orthorhombic ThSe2(100)/tetragonal NaMgAs(001) / r2SCAN+rVV10 with HSE06 band edges / valence offset (film less substrate): -1.02 eV / conduction offset (film less substrate): -1.72 eV